[PET-OMAD-S (machine-learned potential)] monoclinic GaN (gallium nitride) (C2/m): unit-cell volume = 95.04 Å³, number of atoms in the cell = 8, volume per atom = 11.88 Å³
[HSEsol] Li2AuP (Cmcm): unit-cell volume = 260.5 Å³, number of atoms in the cell = 16
[PBE] α-NaOH (Cmcm): unit-cell volume = 134.8 Å³, number of formula units Z = 4
[HSE06] tetragonal Ti-Pd compound Ti3Pd4 (I4/mmm): unit-cell volume = 216.4 Å³, number of formula units Z = 2
[PBEsol] orthorhombic Ga4P3Sb (Amm2): unit-cell volume = 353.2 Å³, number of atoms in the cell = 16
[r2SCAN+rVV10] monoclinic GeS (Pm): unit-cell volume = 84.12 Å³, number of formula units Z = 2, volume per atom = 21.03 Å³
[r²SCAN] Ac4Se3SBr4 (I-42m): unit-cell volume = 813.9 Å³, number of formula units Z = 2, volume per atom = 33.91 Å³
[r2SCAN+SOC] monoclinic Li2ThPbSe4 (lithium thorium lead selenide) (P2/m): unit-cell volume (Z = 1) = 204.3 Å³
[r2SCANh] tetragonal CaAg8Zn15Al8O32 (I-4): unit-cell volume (128 atoms) = 1560 Å³
[PET-OMat-S (machine-learned potential)] tetragonal Sr-Co-Zn compound SrCoZn6 (P4/mmm): unit-cell volume = 148.7 Å³, number of formula units Z = 1
[PET-MAD-S 1.6 (machine-learned potential)] CuPt-ordered InGaP2 (R3m): unit-cell volume (hexagonal axes) = 275.4 Å³, number of formula units Z = 3
[PBE] monoclinic InGaAl2Sb4 (indium gallium aluminum antimonide) (Cm): unit-cell volume = 505.4 Å³, number of formula units Z = 2, volume per atom = 31.59 Å³
[PBEsol] orthorhombic TaNbAsSb (Pmm2): unit-cell volume (8 atoms) = 151.4 Å³
[r2SCAN+rVV10] SbSiSe4 (P-1): unit-cell volume (Z = 12) = 2097 Å³
[r2SCAN+rVV10] orthorhombic SrCuAlS3 (strontium copper aluminum sulfide) (Cmcm): unit-cell volume = 445.4 Å³, number of atoms in the cell = 24
[HSE06] Magnéli phase V4O7: unit-cell volume (Z = 2) = 220.7 Å³
[r2SCAN+rVV10] Y3HfBi5 (P63/mcm): unit-cell volume (Z = 2) = 497.2 Å³
[r²SCAN] CsNiSb (Pnma): unit-cell volume (Z = 4) = 424.1 Å³
[PBEsol] tetragonal Ta-Nb-Pt compound Ta5Nb4Pt (P4/mmm): unit-cell volume (10 atoms) = 173.3 Å³
[r²SCAN] Sc5Si3 (P63/mcm): unit-cell volume = 314.2 Å³, number of formula units Z = 2, volume per atom = 19.64 Å³
[mBEEF] tetragonal Cs2GeCl5I (I4mm): unit-cell volume (Z = 2) = 627.5 Å³
[r²SCAN] monoclinic Ti3Cr2Si3 (titanium chromium silicide) (C2/m): unit-cell volume = 448.6 Å³, number of formula units Z = 4
[r²SCAN] tetragonal Sr-Pt-Cd compound SrPt2Cd2 (I4/mmm): unit-cell volume = 226.1 Å³, number of formula units Z = 2
[revPBE] L12 Fe3Pt (Pm-3m): unit-cell volume (4 atoms) = 53.26 Å³, volume per atom = 13.31 Å³
[MACE-MPA-0 (machine-learned potential)] monoclinic Cd2Zn4S3TeSe2 (Cm): unit-cell volume (Z = 2) = 593.9 Å³
[PBE] hexagonal NaLiBa2P2 (sodium lithium barium phosphide) (P-62m): unit-cell volume = 497.3 Å³, number of formula units Z = 3, volume per atom = 27.63 Å³
[r²SCAN] monoclinic InSeS (P21/c): unit-cell volume (12 atoms) = 318.6 Å³
[r2SCAN+U+rVV10] CrSi4O11 (P21): unit-cell volume (32 atoms) = 520.0 Å³, volume per atom = 16.25 Å³
[r²SCAN] orthorhombic Y2AuSi3 (yttrium gold silicide) (Fmmm): unit-cell volume = 951.4 Å³, number of formula units Z = 8
[PBEsol] tetragonal ZrTiN2 (zirconium titanium nitride) (P4/mmm): unit-cell volume = 42.84 Å³, number of formula units Z = 1, volume per atom = 10.71 Å³
[PET-OMat-S (machine-learned potential)] rhombohedral Mg6Sb3As (R-3m): unit-cell volume (hexagonal axes) = 844.9 Å³, number of atoms in the cell = 30
[PBEsol] tetragonal La2O2Se (I4/mmm): unit-cell volume = 199.3 Å³, number of formula units Z = 2